Calculated properties

When AlB2-type tantalum diboride (P6/mmm) is calculated with r2SCAN, at 300 K with vibrations, the cell volume V (Z = 1) is 27.66 Å³ and the volume per atom is 9.220 Å³.
We ran r2SCAN on Zr<sub>3</sub>S (P4<sub>2</sub>/n) and found that its cell volume V (32 atoms) is 617.6 Å³.
We ran HSE06 on AuGaTe<sub>2</sub> (I-42d) and found that its cell volume V is 479.1 Å³, its number of formula units Z is 4 and its volume per atom is 29.94 Å³.
We ran PET-OMat-S+D3(BJ) (machine-learned potential) on Al4AsSb3 (Amm2) and found that its cell volume V (16 atoms) is 439.5 Å³.
When B3ON2H (Cm) is calculated with r2SCAN+rVV10, the cell volume V (Z = 2) is 133.0 Å³ and the volume per atom is 9.500 Å³.
We ran PBEsol on Hg<sub>2</sub>STe (P3m1) and found that its cell volume V is 119.8 Å³ and its number of formula units Z is 1.
When vacancy-ordered double perovskite rubidium hexabromostannate is calculated with vdW-DF, the cell volume V is 1286 Å³ and the number of atoms in the cell is 36.
We ran PBEsol on Ga<sub>2</sub>AsBi (P-4m2) and found that its cell volume V is 107.8 Å³ and its number of formula units Z is 1.
When Ho<sub>6</sub>Ni<sub>2</sub>Ga (Immm) is calculated with r2SCAN, the cell volume V is 855.7 Å³, the number of atoms in the cell is 36 and the volume per atom is 23.77 Å³.
When C<sub>9</sub>H<sub>7</sub>CrNO<sub>3</sub> (P-1) is calculated with r2SCAN+rVV10, the cell volume V is 428.0 Å³ and the number of atoms in the cell is 42.
We ran PET-MAD-S 1.6 (machine-learned potential) on Fr<sub>2</sub>Tl<sub>2</sub>I<sub>3</sub>Br (Pm) and found that its cell volume V is 395.9 Å³ and its number of formula units Z is 1.
We ran HSE06 on Cd<sub>2</sub>Hg<sub>3</sub>Te<sub>5</sub> (R3m) and found that its cell volume V (hexagonal axes, 30 atoms) is 1060 Å³.